Simulation summary

1. BaLa₂PtO₅ (P4/mbm), at 600 K: r²SCAN single-grain lattice thermal conductivity κ_l (a axis, 100 nm grain) 1.4 W/(m·K), grain-interior phonon thermal conductivity parallel to b at 100 nm grain size 1.4 W/(m·K), κ_L along c in a single 100 nm grain 1.6 W/(m·K)
2. La₃AlS₆ (Cmc2₁), at 300 K: r2SCAN+rVV10 single-grain lattice thermal conductivity κ_l (a axis, 100 nm grain) 1.8 W/(m·K), grain-interior phonon thermal conductivity parallel to b at 100 nm grain size 1.6 W/(m·K), κ_L along c in a single 100 nm grain 2.1 W/(m·K)
3. ZnAlPS (R3m), at 300 K: r²SCAN single-grain lattice thermal conductivity κ_l (a axis, 100 nm grain) 11 W/(m·K), grain-interior phonon thermal conductivity parallel to b at 100 nm grain size 11 W/(m·K), κ_L along c in a single 100 nm grain 6.2 W/(m·K)
4. CaZrV₂O₈ (I4̄m2), at 600 K: r²SCAN single-grain lattice thermal conductivity κ_l (a axis, 100 nm grain) 2.5 W/(m·K), grain-interior phonon thermal conductivity parallel to b at 100 nm grain size 2.5 W/(m·K), κ_L along c in a single 100 nm grain 3.6 W/(m·K)
5. CdZnTe₂ (P3m1), at 300 K: r2SCAN+rVV10 single-grain lattice thermal conductivity κ_l (a axis, 100 nm grain) 3.0 W/(m·K), grain-interior phonon thermal conductivity parallel to b at 100 nm grain size 3.0 W/(m·K), κ_L along c in a single 100 nm grain 2.4 W/(m·K)
6. Tm(SO₄)(OH) (P2₁/c), at 300 K: r²SCAN single-grain lattice thermal conductivity κ_l (a axis, 100 nm grain) 1.6 W/(m·K), grain-interior phonon thermal conductivity parallel to b at 100 nm grain size 1.3 W/(m·K), κ_L along c in a single 100 nm grain 1.7 W/(m·K)
7. RbZnBP2O8 (P-1), at 600 K: r²SCAN single-grain lattice thermal conductivity κ_l (a axis, 100 nm grain) 1.4 W/(m·K), grain-interior phonon thermal conductivity parallel to b at 100 nm grain size 0.83 W/(m·K), κ_L along c in a single 100 nm grain 0.96 W/(m·K)
8. Ba2Cu2HfS5 (C2/m), at 300 K: r²SCAN single-grain lattice thermal conductivity κ_l (a axis, 100 nm grain) 1.1 W/(m·K), grain-interior phonon thermal conductivity parallel to b at 100 nm grain size 2.5 W/(m·K), κ_L along c in a single 100 nm grain 0.98 W/(m·K)
9. CuNi₃O₄ (Cmmm), at 600 K: r2SCAN+U single-grain lattice thermal conductivity κ_l (a axis, 100 nm grain) 5.6 W/(m·K), grain-interior phonon thermal conductivity parallel to b at 100 nm grain size 3.3 W/(m·K), κ_L along c in a single 100 nm grain 6.6 W/(m·K)
10. SrCa₄O₅ (C2/m), at 300 K: r²SCAN single-grain lattice thermal conductivity κ_l (a axis, 100 nm grain) 4.9 W/(m·K), grain-interior phonon thermal conductivity parallel to b at 100 nm grain size 6.8 W/(m·K), κ_L along c in a single 100 nm grain 4.2 W/(m·K)
11. La₂RhCuAs₂O₂ (P4̄m2), at 300 K: r²SCAN (remark: metallic, and in good metals electrons carry most of the heat; the lattice part leaves out scattering by electrons, so may be too high) single-grain lattice thermal conductivity κ_l (a axis, 100 nm grain) 2.8 W/(m·K), grain-interior phonon thermal conductivity parallel to b at 100 nm grain size 2.8 W/(m·K), κ_L along c in a single 100 nm grain 0.45 W/(m·K)
12. CaMgGeO4 (Pnma), at 600 K: r²SCAN single-grain lattice thermal conductivity κ_l (a axis, 100 nm grain) 2.1 W/(m·K), grain-interior phonon thermal conductivity parallel to b at 100 nm grain size 3.1 W/(m·K), κ_L along c in a single 100 nm grain 3.2 W/(m·K)
13. BaLaAgS₃ (Pnma), at 300 K: r2SCAN+rVV10 single-grain lattice thermal conductivity κ_l (a axis, 100 nm grain) 1.0 W/(m·K), grain-interior phonon thermal conductivity parallel to b at 100 nm grain size 2.1 W/(m·K), κ_L along c in a single 100 nm grain 0.83 W/(m·K)
14. La₃CuGeS₇ (P6₃), at 300 K: r²SCAN single-grain lattice thermal conductivity κ_l (a axis, 100 nm grain) 1.3 W/(m·K), grain-interior phonon thermal conductivity parallel to b at 100 nm grain size 1.3 W/(m·K), κ_L along c in a single 100 nm grain 2.0 W/(m·K)
15. MnGa (R3̄m), at 300 K: r²SCAN (remark: metallic, and in good metals electrons carry most of the heat; the lattice part leaves out scattering by electrons, so may be too high) single-grain lattice thermal conductivity κ_l (a axis, 100 nm grain) 1.3 W/(m·K), grain-interior phonon thermal conductivity parallel to b at 100 nm grain size 1.3 W/(m·K), κ_L along c in a single 100 nm grain 1.4 W/(m·K)
16. La4NiCo3O12 (P-1), at 300 K: r2SCAN+U single-grain lattice thermal conductivity κ_l (a axis, 100 nm grain) 3.2 W/(m·K), grain-interior phonon thermal conductivity parallel to b at 100 nm grain size 3.0 W/(m·K), κ_L along c in a single 100 nm grain 2.4 W/(m·K)